First-principles data

At the r2SCAN+rVV10 shifted to the HSE06 gap level, ordered Mg$_{0.5}$Hg$_{0.5}$Te (#31) shows a computed absorption onset energy minus bandgap of 0.11 eV, a direct absorption onset at α = 10 μm⁻¹ of 2.14 eV, a direct absorption coefficient at 589 nm of 8.4 per μm and a limiting efficiency of a 0.5-micrometre-thick solar cell based on the direct absorption spectrum of 29.9 %.

According to r2SCAN+rVV10, Cu2CdSiTeSe3 (Cm) has a formation energy of -0.38 eV per atom.

At the hybrid DFT (HSE06) level, MnS3O9 (Cc) shows a largest sphere-integrated Mn moment magnitude of 4.24 μB.

At the hybrid DFT (HSE06) level, B2 IrAl (#221) (ε = +3% along [110], all other strain components zero) (remark: doubtful) shows an average DOS within approximately ±0.2 eV of the Fermi level of 0.172 states/eV per atom and an average v$_{F}$ of 6.219 10⁵ m/s.

At the r2SCAN+rVV10 level, NaBr(110) (Fm$\bar{3}$m) on a Na$_{2}$HgO$_{2}$(001) (I4/mmm) substrate, coincidence cell 3 shows a work of interfacial separation of 0.332 J/m^2, a closest atomic contact across the interface of 2.34 angstrom and an interfacial dipole of 1.32 eV.

At the DFT (r2SCAN) level, Th$_{2}$PuO$_{6}$ (#164) shows a valence-band separation E$_{v1}$ − E$_{v2}$ within the VBM spin channel of 0.17 eV.

According to r2SCAN+rVV10, the (110) surface plane of La$_{3}$AlO (#221) (terminated by a half layer of La over LaAlO) has an out-of-plane displacement of outer lanthanum atoms (positive away from the slab centre) of -0.17 angstrom.

At the hybrid DFT (HSE06) level, a Ta substitutional on W neighboring a N substitutional on S in tungstenite (tungsten disulfide) (#194) shows a pair binding energy (N$_{\mathrm{S}}$[0] + Ta$_{\mathrm{W}}$[1−] + h⁺ → (N$_{\mathrm{S}}$–Ta$_{\mathrm{W}}$)[0], positive if bound) of 0.25 eV, a pair binding energy (N$_{\mathrm{S}}$[0] + Ta$_{\mathrm{W}}$[1−] → (N$_{\mathrm{S}}$–Ta$_{\mathrm{W}}$)[1−], positive if bound) of 0.00 eV and a pair binding energy (N$_{\mathrm{S}}$[1−] + Ta$_{\mathrm{W}}$[1−] → (N$_{\mathrm{S}}$–Ta$_{\mathrm{W}}$)[2−], positive if bound) of -0.58 eV.

At the DFT (r2SCAN) level, BaAg$_{2}$GeSe$_{3}$S (#8) (remark: doubtful: the cell and its end members may not have kept one structure) shows an enthalpy of mixing ΔH$_{mix}$ from the I$\bar{4}$2m end members BaAg$_{2}$GeS$_{4}$ and BaAg$_{2}$GeSe$_{4}$ of 4.081 meV/atom.

At the DFT (r2SCAN) level, Ti5ON4 (I4/m) shows a bulk modulus B of 276 GPa.

According to PBEsol+DMFT, Y$_{2}$Mn$_{3}$FeSi$_{4}$ (#115) has a largest local d moment surviving at long times in the paramagnet of 2.010 μB and a largest equal-time local magnetic moment of any d shell of 2.593 μB.

At the r2SCAN+rVV10 level, C$_{10}$H$_{4}$N$_{2}$S$_{2}$ (#2) shows a 2p orbital population per C atom (occupied states) of 2.7, a C 2p-band center vs. VBM (occupied states) of -5.40 eV, a 1s orbital population per H atom (occupied states) of 0.7, a H 1s-band center vs. VBM (occupied states) of -6.79 eV, a 2p orbital population per N atom (occupied states) of 3.5 and a N 2p-band center vs. VBM (occupied states) of -3.87 eV.